Calculated properties

With r2SCAN, we obtain for YSnF7 [P2_1/c] (at 300 kelvin) a grain-interior phonon thermal conductivity parallel to a at 100 nm grain size of 1.9 W m⁻¹ K⁻¹, a κ_L along b in a single 100 nm grain of 1.9 W m⁻¹ K⁻¹ and a c-axis κ_ph within one 100 nm crystallite of 2.0 W m⁻¹ K⁻¹.
With r²SCAN+rVV10, we obtain for AgZn2InTe4 [I-42m] (at 300 kelvin) a grain-interior phonon thermal conductivity parallel to a at 100 nm grain size of 2.0 W m⁻¹ K⁻¹, a κ_L along b in a single 100 nm grain of 2.0 W m⁻¹ K⁻¹ and a c-axis κ_ph within one 100 nm crystallite of 1.6 W m⁻¹ K⁻¹.
Calculations on SrMnGe [P4/nmm] (at 600 kelvin) with r²SCAN+rVV10 yield a grain-interior phonon thermal conductivity parallel to a at 100 nm grain size of 3.0 W m⁻¹ K⁻¹, a κ_L along b in a single 100 nm grain of 3.0 W m⁻¹ K⁻¹ and a c-axis κ_ph within one 100 nm crystallite of 1.6 W m⁻¹ K⁻¹.
With r2SCAN, we obtain for CaY2O4 [Cmcm] (at 600 kelvin) a grain-interior phonon thermal conductivity parallel to a at 100 nm grain size of 3.3 W m⁻¹ K⁻¹, a κ_L along b in a single 100 nm grain of 2.1 W m⁻¹ K⁻¹ and a c-axis κ_ph within one 100 nm crystallite of 1.9 W m⁻¹ K⁻¹.
With r2SCAN, we obtain for Ti2Ru3Sb2 [R3m] (at 600 kelvin) a grain-interior phonon thermal conductivity parallel to a at 100 nm grain size of 4.5 W m⁻¹ K⁻¹, a κ_L along b in a single 100 nm grain of 4.5 W m⁻¹ K⁻¹ and a c-axis κ_ph within one 100 nm crystallite of 3.3 W m⁻¹ K⁻¹.
With r²SCAN+U, we obtain for FeTi2O5 [C2/c] (at 600 K) a grain-interior phonon thermal conductivity parallel to a at 100 nm grain size of 2.9 W m⁻¹ K⁻¹, a κ_L along b in a single 100 nm grain of 3.0 W m⁻¹ K⁻¹ and a c-axis κ_ph within one 100 nm crystallite of 3.5 W m⁻¹ K⁻¹.
Calculations on CaMo2O4 [Pmmn] (at 300 K) with r²SCAN+U yield a grain-interior phonon thermal conductivity parallel to a at 100 nm grain size of 6.7 W m⁻¹ K⁻¹, a κ_L along b in a single 100 nm grain of 3.7 W m⁻¹ K⁻¹ and a c-axis κ_ph within one 100 nm crystallite of 9.8 W m⁻¹ K⁻¹.
Calculations on Ag2HfF6 [P-62m] (at 300 kelvin) with r2SCAN yield a grain-interior phonon thermal conductivity parallel to a at 100 nm grain size of 0.98 W m⁻¹ K⁻¹, a κ_L along b in a single 100 nm grain of 0.98 W m⁻¹ K⁻¹ and a c-axis κ_ph within one 100 nm crystallite of 3.0 W m⁻¹ K⁻¹.
Calculations on InGaAsP [R3m] (at 600 kelvin) with r²SCAN+rVV10 yield a grain-interior phonon thermal conductivity parallel to a at 100 nm grain size of 5.1 W m⁻¹ K⁻¹, a κ_L along b in a single 100 nm grain of 5.1 W m⁻¹ K⁻¹ and a c-axis κ_ph within one 100 nm crystallite of 3.7 W m⁻¹ K⁻¹.
With r²SCAN+U, we obtain for ZnMn2F6 [P4_2/mnm] (at 300 kelvin) a grain-interior phonon thermal conductivity parallel to a at 100 nm grain size of 4.4 W m⁻¹ K⁻¹, a κ_L along b in a single 100 nm grain of 4.4 W m⁻¹ K⁻¹ and a c-axis κ_ph within one 100 nm crystallite of 5.5 W m⁻¹ K⁻¹.
With r²SCAN+rVV10, we obtain for CsTmZnTe3 [Cmcm] (at 300 K) a grain-interior phonon thermal conductivity parallel to a at 100 nm grain size of 1.5 W m⁻¹ K⁻¹, a κ_L along b in a single 100 nm grain of 0.39 W m⁻¹ K⁻¹ and a c-axis κ_ph within one 100 nm crystallite of 0.99 W m⁻¹ K⁻¹.
Calculations on MgCdSi2P4 [I-4] (at 600 kelvin) with r2SCAN yield a grain-interior phonon thermal conductivity parallel to a at 100 nm grain size of 3.3 W m⁻¹ K⁻¹, a κ_L along b in a single 100 nm grain of 3.3 W m⁻¹ K⁻¹ and a c-axis κ_ph within one 100 nm crystallite of 2.8 W m⁻¹ K⁻¹.
Calculations on BaMnAsF [P4/nmm] (at 300 kelvin) with r2SCAN yield a grain-interior phonon thermal conductivity parallel to a at 100 nm grain size of 4.8 W m⁻¹ K⁻¹, a κ_L along b in a single 100 nm grain of 4.8 W m⁻¹ K⁻¹ and a c-axis κ_ph within one 100 nm crystallite of 2.3 W m⁻¹ K⁻¹.
With r2SCAN, we obtain for GaTiSbO6 [P42nm] (at 600 K) a grain-interior phonon thermal conductivity parallel to a at 100 nm grain size of 4.8 W m⁻¹ K⁻¹, a κ_L along b in a single 100 nm grain of 4.8 W m⁻¹ K⁻¹ and a c-axis κ_ph within one 100 nm crystallite of 5.0 W m⁻¹ K⁻¹.
Calculations on ordered Sr0.5Ca0.5O [R-3m] (at 300 kelvin) with r2SCAN yield a grain-interior phonon thermal conductivity parallel to a at 100 nm grain size of 6.2 W m⁻¹ K⁻¹, a κ_L along b in a single 100 nm grain of 6.2 W m⁻¹ K⁻¹ and a c-axis κ_ph within one 100 nm crystallite of 4.8 W m⁻¹ K⁻¹.
With r2SCAN, we obtain for NdBi2O4I [P4/mmm] (at 300 kelvin) a grain-interior phonon thermal conductivity parallel to a at 100 nm grain size of 5.6 W m⁻¹ K⁻¹, a κ_L along b in a single 100 nm grain of 5.6 W m⁻¹ K⁻¹ and a c-axis κ_ph within one 100 nm crystallite of 0.80 W m⁻¹ K⁻¹.
With r2SCAN, we obtain for Ca3MnN3 [Cmcm] (at 300 kelvin) a grain-interior phonon thermal conductivity parallel to a at 100 nm grain size of 4.3 W m⁻¹ K⁻¹, a κ_L along b in a single 100 nm grain of 4.8 W m⁻¹ K⁻¹ and a c-axis κ_ph within one 100 nm crystallite of 6.3 W m⁻¹ K⁻¹.